{"compound": "tetragonal Y-Au-In compound Y2Au2In", "space_group": "#127", "method": "r²SCAN", "phonon-limited resistivity at room temperature along the most conductive direction (r2SCAN) [μΩ cm]": 25.40, "ratio of the largest to the smallest principal resistivity calculated with r2SCAN": 2.66, "electrical resistivity due to phonon scattering at 77 K, calculated with Ziman's formula and the r2SCAN functional [μΩ cm]": 9.32, "r2SCAN relative temperature coefficient of the electron-phonon resistivity, d(ln ρ)/dT, at room temperature [% per K]": 0.343, "τ_Drude (300 K, r2SCAN) [fs]": 7.0, "unscreened plasma frequency ω_p from the r²SCAN functional [eV]": 4.01}
{"compound": "I-42d CuAlS2(110) grown on I-42d CuGaS2(110)", "method": "r2SCAN+rVV10 with HSE06 band edges", "remark": "this method missed its lab check", "conduction-band edge of CuAlS2 above that of CuGaS2 [eV]": 0.65}
{"compound": "orthorhombic Ag-Au-Ga compound AgAu6Ga", "space_group": "#38", "method": "r²SCAN", "unscreened Drude plasma frequency ħω_p [eV]": 6.70, "lowest bare plasma energy over all polarisations [eV]": 6.06, "plasmonic figure of merit −ε′/ε″ at 633 nm": 1.8, "solar absorptance α_s (opaque) [%]": 22, "luminous transmittance of a 10 nm thick film [%]": 39, "spectral width of the indefinite-permittivity range [eV]": 0.00}
{"compound": "monoclinic cesium thallium manganese chloride Cs2Tl2MnCl6", "space_group": "#12", "method": "r2SCAN+U+rVV10", "average Cs Bader charge [e]": 0.86, "average Tl Bader charge [e]": 0.72, "average Mn Bader charge [e]": 1.46, "average Cl Bader charge [e]": -0.77}
{"compound": "Na2Nb3F9", "space_group": "C2/m", "method": "r²SCAN", "principal EFG component V_zz at the Na site [×10²¹ V/m²]": -1.89, "(V_xx − V_yy)/V_zz at the Na site": 0.30, "absolute value of eQV_zz/h at the sodium nucleus [MHz]": 4.76, "position of the highest-frequency peak in the sodium NQR spectrum [MHz]": 2.42}
{"compound": "MgAl2Se4", "space_group": "P-42m", "method": "r2SCAN-L", "electron effective mass [m₀]": 0.24}
{"compound": "monoclinic Mo2S5Se3Sn2", "space_group": "#8", "system": "two-dimensional (2D) nanosheet, 1 ML", "method": "r2SCAN+D3(BJ)", "cleavage energy [J/m²]": 0.37}
{"compound": "rhombohedral Al4AsP2Sb", "space_group": "#160", "system": "at p = 2 GPa", "method": "r2SCAN0", "calculated lowest direct band-gap energy E_dir [eV]": 2.417}
{"compound": "tetragonal Ca2Ni4P3Si", "space_group": "#99", "method": "r²SCAN", "calculated band gap [eV]": 0.00}
{"compound": "PdPtBi", "space_group": "C2/m", "method": "r²SCAN", "6p-projected electron count per Bi site in the occupied bands": 3.0, "band center ε_6p − E_F of occupied Bi states [eV]": -3.95}
{"compound": "beta-InSe", "space_group": "#194", "system": "-0.5% [11-20] uniaxial strain", "method": "PET-OMAD-S+D3(BJ) (machine-learned potential)", "strain-induced change in total energy [meV per atom]": 0.134, "uniaxial stress σ (positive in tension) [GPa]": -0.293}
{"compound": "hexagonal Er-Rh-Sn compound ErRhSn", "space_group": "#189", "system": "(11-20) surface plane, Sn termination above 2 Er", "method": "r²SCAN", "work function [eV]": 3.61}
{"compound": "orthorhombic dysprosium zinc sulfide Dy2ZnS4", "space_group": "#62", "system": "point defect Zr_Dy, 4a site (0, 0, 0), most favorable growth conditions for the defect", "method": "r2SCAN with HSE06 band edges", "defect formation energy at the valence band maximum (q = +1) [eV]": -1.77, "defect formation energy at the valence band maximum (q = 0) [eV]": 0.63, "defect formation energy at the valence band maximum (q = -1) [eV]": 3.76, "defect formation energy at the valence band maximum (q = -2) [eV]": 7.44}
{"compound": "cubic barium tantalum oxide BaTaO3", "space_group": "#221", "method": "r²SCAN", "average on-site IFC (Ba) [N/m]": 101, "average on-site IFC (Ta) [N/m]": 408, "average on-site IFC (O) [N/m]": 179}
{"compound": "monoclinic S3Sb2", "space_group": "#12", "system": "(100) surface plane, S termination above Sb and 2 S, from the bulk band edges", "method": "HSE", "E_vac − E_VBM [eV]": 5.90}
{"compound": "R-3m TlBiS2(10-14)/Fm-3m PbS(100) junction", "method": "r2SCAN+rVV10", "work of separation [J/m²]": 0.728, "shortest film–substrate distance [Å]": 2.88, "interfacial dipole shift [eV]": -0.128}
{"compound": "α-AsMn", "space_group": "#194", "method": "r²SCAN", "elongation of the equilibrium crystal shape": 1, "ECS flatness": 1.08, "surface area fraction of the dominant form on the equilibrium crystal shape [%]": 42, "weighted surface energy γ̄ (Wulff shape) [J/m²]": 0.857, "formation energy ΔE_f for a 5 nm crystallite [eV per atom]": -0.328, "sphericity (Wulff construction)": 0.94}
{"compound": "ScRu2Si2", "space_group": "Pbcm", "method": "r²SCAN", "principal EFG component V_zz at the Sc site [×10²¹ V/m²]": 1.58, "(V_xx − V_yy)/V_zz at the Sc site": 0.06, "absolute value of eQV_zz/h at the scandium nucleus [MHz]": 8.41, "position of the highest-frequency peak in the scandium NQR spectrum [MHz]": 1.80}
{"compound": "PtS2", "space_group": "R-3m", "system": "P on S's site", "method": "r2SCAN+rVV10 with HSE06 band edges", "E_ZPL (electron capture, initial charge 0) [eV]": 1.05, "E_rel (e⁻ capture at q = 0) [eV]": 0.18, "⟨ħω⟩ (e⁻ capture, initial q = 0) [meV]": 36, "HR factor S, lower limit (e⁻ capture, charge state 0)": 5.2, "classical energy barrier to non-radiative electron capture by the defect in charge state 0 [eV]": 1.02, "emission peak energy for radiative electron capture in charge state 0 [eV]": 0.86}
{"compound": "monoclinic Y-Pd-Cu compound Y3Pd2Cu4", "space_group": "#12", "method": "r²SCAN", "Re ε_r at 633 nm wavelength": -5.6, "imaginary part of the dielectric constant at a wavelength of 633 nm": 9.5}
{"compound": "rutile F2Zn", "space_group": "#136", "system": "point defect Cu_i", "method": "HSE", "double donor level (+2/+1) above E_v [eV]": 3.15, "double donor level (+2/+1) below E_c [eV]": 3.01}
{"compound": "triclinic Ag16B15BiO32", "space_group": "#1", "method": "r2SCANh", "calculated band gap [eV]": 2.54}
{"compound": "RbCaH2F", "space_group": "P4/mmm", "system": "-0.8% uniaxial strain along [100]", "method": "WC", "calculated band gap [eV]": 2.86}
{"compound": "YAB (Al3B4O12Y)", "space_group": "#155", "system": "point defect Si_B, Wyckoff 9e, fractional coordinates (0.56, 0, 0.5), defect formation energy minimized over allowed chemical potentials", "method": "r2SCAN with HSE06 band edges", "remark": "further charges may be stable", "defect formation energy at the valence band maximum (q = +1) [eV]": -2.45, "defect formation energy at the valence band maximum (q = 0) [eV]": 3.47, "defect formation energy at the valence band maximum (q = -1) [eV]": 8.25}
{"compound": "tetragonal FHMg", "space_group": "#129", "method": "r²SCAN", "ρ [g/cc]": 2.605, "average nearest-neighbour interatomic distance [Å]": 2.090, "a-axis length [Å]": 3.437, "unit-cell parameter c [Å]": 4.781, "average distance from the Mg site to its 8 nearest neighbors [Å]": 2.093}
{"compound": "orthorhombic Ta-Nb-W compound Ta6Nb5W", "space_group": "#71", "method": "r²SCAN", "elastic stiffness C11 [GPa]": 267, "elastic stiffness C12 [GPa]": 156, "elastic stiffness C13 [GPa]": 171, "elastic stiffness C22 [GPa]": 281, "elastic stiffness C23 [GPa]": 156, "elastic stiffness C33 [GPa]": 266}
{"compound": "RuCo5Cu2", "space_group": "P-6m2", "method": "DFT-LDA", "remark": "doubtful: it includes the strain energy of another functional's geometry", "ΔH_f [eV per atom]": 0.16}
{"compound": "C14H15NO", "space_group": "P-1", "method": "r2SCAN+rVV10", "average Bader volume per C atom [Å3]": 10.1, "average Bader volume per H atom [Å3]": 6.4, "average Bader volume per O atom [Å3]": 14.4, "average Bader volume per N atom [Å3]": 10.4}
{"compound": "C6H5OF", "space_group": "P21", "method": "r2SCAN+rVV10", "energy above the hull (EAH) [meV per atom]": 235, "cohesive energy E_c [eV per atom]": 5.08, "ρ [g/cc]": 1.56}
{"compound": "orthorhombic silver zinc chloride Ag2ZnCl4", "space_group": "#39", "method": "SevenNet-0 (machine-learned potential)", "Γ-point frequency of the computational cell's topmost phonon branch [1/cm]": 268.2, "ΔE relative to the I-4 configuration [meV per atom]": 24.18}
{"compound": "tetragonal lithium copper sulfide Li3CuS2", "space_group": "#132", "method": "HSE", "ΔH_f [eV per atom]": -1.17}
{"compound": "orthorhombic C2CaO6Sr", "space_group": "#26", "method": "HSE", "calculated minimum direct energy gap [eV]": 6.85, "calculated E_g^SOC [eV]": 6.79}